Crystal  Space group  Functional  Result
LaBe2Al  R3m  r²SCAN  cell volume (hexagonal axes) 221.0 Å³; number of atoms in the cell 12; volume per atom 18.42 Å³
K4Cu3Ag  Pmm2  r²SCAN  cell volume (Z = 1) 260.9 Å³; volume per atom 32.62 Å³
Co7Al6  I4/mmm  GGA-PBEsol  cell volume (26 atoms) 292.2 Å³
Sc4PdAu2Ga  R-3m  r²SCAN-L  cell volume (hexagonal axes) 456.5 Å³; number of formula units Z 3; volume per atom 19.02 Å³
TlCrGeSeS3  P-1  r²SCAN  cell volume (Z = 2) 366.5 Å³; volume per atom 26.18 Å³
AgInAu2Sn2  R3m  MACE-MPA-0 (machine-learned potential)  cell volume (hexagonal axes, Z = 3) 436.6 Å³
RbK2PdF5  P4/mbm  r²SCAN  cell volume (Z = 2) 318.1 Å³
CoZrI5Br  C2/m  r²SCAN+U  cell volume (Z = 4) 1361 Å³
Pd2CuSn  Fm-3m  SevenNet-l3i5 (machine-learned potential)  cell volume 253.8 Å³; number of formula units Z 4
Nb5Pd4P4  I4/m  r²SCAN+rVV10  cell volume 387.1 Å³; number of formula units Z 2
InGaAsSb  Pmm2  LDA  cell volume 110.9 Å³; number of formula units Z 1
Ca3MgO4  Pm-3m  GGA-PBE  cell volume (8 atoms) 105.0 Å³
MgHg4STe4  I-4m2  HSE  cell volume (20 atoms) 660.0 Å³
Mn2NiSb  P4/nmm  r²SCAN+rVV10  cell volume 116.7 Å³; number of formula units Z 2
CuPt-ordered In0.5Al0.5P  R3m  LDA  cell volume (hexagonal axes, 12 atoms) 270.0 Å³
Tl5NpS4  C2/m  r²SCAN+rVV10  cell volume (Z = 2) 575.0 Å³; volume per atom 28.75 Å³
Ag2BeSnS4  I-42m  r²SCAN  cell volume (16 atoms) 338.4 Å³; volume per atom 21.15 Å³
WCl3  Pm-3m  r²SCAN+U  cell volume (4 atoms) 118.8 Å³
ScAl7O12  R3c  r²SCAN  cell volume (hexagonal axes) 1067 Å³; number of formula units Z 6; volume per atom 8.890 Å³
SnHPO3  Cmce  r²SCAN  cell volume 775.2 Å³; number of atoms in the cell 48; volume per atom 16.15 Å³
Li2PbGeTe2SSe  Cm  GGA-PBEsol  cell volume 394.7 Å³; number of atoms in the cell 16
InScO3  P3m1  GGA-PBEsol  cell volume 58.09 Å³; number of atoms in the cell 5
Sr2SnNbO6  P4/mmm  r²SCAN  cell volume 133.7 Å³; number of formula units Z 1
Hg2Zn5Se7  I-4m2  r²SCAN  cell volume 686.8 Å³; number of atoms in the cell 28
Lu2ScAlO6  P4/mmm  MACE-MPA-0 (machine-learned potential)  cell volume (10 atoms) 112.5 Å³; volume per atom 11.25 Å³
LaYV2O8  I-4m2  AM05  cell volume (24 atoms) 341.8 Å³
GaP  R-3m  GFN1-xTB (tight binding)  cell volume (hexagonal axes, Z = 6) 282.6 Å³
Ca2NdMg4Ge4  Immm  r²SCAN  cell volume 492.8 Å³; number of formula units Z 2
GeBN2Cl  P1  r²SCAN+rVV10  cell volume 859.5 Å³; number of atoms in the cell 50
SrMgPtGe2  I-4m2  PET-OMat-S (machine-learned potential)  cell volume (Z = 2) 209.6 Å³
In6P5As  P3m1  MACE-MPA-0 (machine-learned potential)  cell volume 326.0 Å³; number of atoms in the cell 12
ScRuFe2O6  R3  GGA-PBEsol  cell volume (hexagonal axes) 310.9 Å³; number of atoms in the cell 30